crystal, space group, functional, hole mass (along b) [m_e], hole mass (at 8° from the normal to the ab plane) [m_e], hole mass (at 8° from a) [m_e]
TlLaSiS4, P2_1, r²SCAN+rVV10, 0.38, 10, 19